{"compound": "fcc Pt(111)/cubic Ir(111), lattice match 2", "method": "r²SCAN+rVV10", "work of separation [J/m^2]": 4.28, "smallest cross-interface atomic separation [Å]": 2.57, "CPD [eV]": 0.269}
{"compound": "cubic ZnTlF3", "space_group": "Pm-3m", "method": "PBEsol", "remark": "doubtful", "hole conductivity effective mass (directional harmonic mean) [mₑ]": 1.668}
{"compound": "Co7Ir", "space_group": "Fm-3m", "method": "r²SCAN", "unscreened plasma energy of the conduction electrons [eV]": 6.22, "solar absorptance αs (opaque) [%]": 31, "daylight transmission at 10 nm thickness [%]": 17, "average interband dielectric loss factor ε″ over the 800–2500 nm band": 43}
{"compound": "cubic TaAlCaSrO6", "space_group": "F-43m", "method": "MACE-MPA-0 (machine-learned potential)", "Debye temperature (elastic) [K]": 554.5}